Calculated properties

| Formula | Symmetry | Functional | Result |
|---|---|---|---|
| MgNbFeAl | F-43m | r²SCAN | volume of the conventional unit cell 230.1 Å³; number of atoms in the cell 16 |
| TiFe2Cr | P4/mmm | WC | volume of the conventional unit cell (4 atoms) 47.07 Å³ |
| Cu2CdSiS2Se2 | Fmm2 | PBEsol+D3 | volume of the conventional unit cell 643.0 Å³; number of formula units Z 4 |
| V3PtN | Pm-3m | r²SCAN | volume of the conventional unit cell 61.20 Å³; number of atoms in the cell 5; volume per atom 12.24 Å³ |